DFT results

Crystal  Space group  System  Theory  Result  experiment
rhombohedral KS2Sc  R-3m  electrons in the conduction band  HSE06+SOC  thermopower at 600 K for a doping level of 1e+18 cm⁻³ -658 μV/K; thermopower at 600 K for a doping level of 1e+19 cm⁻³ -460 μV/K; thermopower at 600 K for a doping level of 1e+20 cm⁻³ -266 μV/K; thermopower at 600 K for a doping level of 1e+21 cm⁻³ -104 μV/K  -
boric oxide-I  -  at 300 K  DFT (r2SCAN)  κph ∥ a 11 W/(m·K); lattice thermal conductivity along the b axis 11 W/(m·K); LTC along the c-axis 4.9 W/(m·K)  B2O3 (amorphous): thermal conductivity = 0.52 W/(m K) (298 K, hot-wire), thermal conductivity = 0.58 W/(m K) (300 K)
rhombohedral C3NTa6  R3  -  DFT (PBEsol)  cell volume per atom 12 Å^3/atom  -
pyrite-type platinum diantimonide  Pa-3  -  DFT (r2SCAN)  bulk modulus divided by modulus of rigidity 1.66; longitudinal wave velocity 4.47 km s⁻¹; shear-wave speed cs 2.58 km s⁻¹; mean acoustic wave velocity 2.87 km s⁻¹; Debye temperature 301 K; amorphous limit of the lattice thermal conductivity 0.66 W/(m·K)  Debye temperature = 325 K (single crystal, 300 K, calorimetric, approximate, n-type, n = 2.26e18 cm-3 at 77 K, heat capacity)
monoclinic CaN6Sr3U2  C2/m  -  r2SCAN shifted to the HSE06 gap  calculated E_onset − Eg 0.10 eV; E_onset (direct absorption, α = 10/μm) 3.80 eV; linear absorption coefficient (direct transitions, 589 nm) 1.2 per μm; limiting efficiency of a 0.5-micrometre-thick solar cell based on the direct absorption spectrum 20.3 %  -
monoclinic C26H20N2  C2  -  r2SCAN+rVV10  carbon 2p occupation number per atom 2.8; centroid of the occupied C 2p PDOS (E_VBM = 0) -5.02 eV; hydrogen 1s occupation number per atom 0.7; centroid of the occupied H 1s PDOS (E_VBM = 0) -5.76 eV; nitrogen 2p occupation number per atom 3.5; centroid of the occupied N 2p PDOS (E_VBM = 0) -3.88 eV  -
cubic dicesium uranium hexabromide  Fm-3m  -  r2SCAN+U  centroid of the occupied Br 4p PDOS (E_VBM = 0) -1.94 eV  -
monoclinic SSeW  Pm  +0.75% uniaxial strain along [001]  PET-MAD-S 1.6+D3(BJ) (machine-learned potential)  cell volume per atom 19 Å^3/atom  -
ThO2  Fm-3m  -  DFT (r2SCAN)  vibrational contribution to the free energy at 50 K 56 meV per atom; vibrational contribution to the free energy at 100 K 54 meV per atom; vibrational contribution to the free energy at 200 K 43 meV per atom; vibrational contribution to the free energy at 298 K 24 meV per atom; vibrational contribution to the free energy at 600 K -72 meV per atom; vibrational contribution to the free energy at 1000 K -256 meV per atom  -
Pm-3m NbIr3 (111) grown on P42/mnm magnesium fluoride (101)  -  -  r2SCAN+rVV10  shortest nearest-neighbour distance across the interface 2.15 Å; interface dipole potential 0.63 eV  -
hexagonal ordered W0.5Mo0.5Se2  P-6m2  vacancy on the selenium sublattice (VSe), site 2i at 2/3 1/3 0.37, in the growth that favours it most  r2SCAN+rVV10 with HSE06 band edges  charge-state 0 formation energy (EF at the VB maximum) 2.16 eV; charge-state -1 formation energy (EF at the VB maximum) 3.04 eV; charge-state -2 formation energy (EF at the VB maximum) 4.70 eV  -
orthorhombic BaCu2O4Sr  Amm2  at 600 K  DFT (r2SCAN)  median phonon group velocity (heat-carrying modes, κ_max direction) 2.1 km s⁻¹; median phonon lifetime (heat-carrying modes, κ_max direction) 2.2 ps  -
monoclinic Mg11PtY  C2/m  -  DFT (r2SCAN)  color coordinate L* 87; CIE 1976 a* coordinate 1; yellowness (b*) -2; chroma (C*ab) 2  -
D024 TiPt3  P63/mmc  Be substituting for Pt (site 2 of 2), 1 in 24  hybrid DFT (HSE06)  density of states N(E) averaged over approximately EF ± 0.4 eV 0.311 states/eV per atom  -
LaPtAs  P63/mmc  -  DFT (r2SCAN)  DOS(EF) 0.20 per eV per atom  -
monoclinic CrFeO6Sr4  C2/m  +0.8% uniaxial strain along [001]  DFT (r2SCAN)  longest Sr–neighbour distance in the first coordination sphere 2.655 Å; average strain perpendicular to the loading direction -0.179 %  -